Measured properties

compound, source, Sommerfeld coefficient [mJ/(mol K²)]
"UB2C (polycrystal, β, rhombohedral, C/T at 1.12 K, not extrapolated; about 10% UBC impurity, 1.12 K)", measured, 35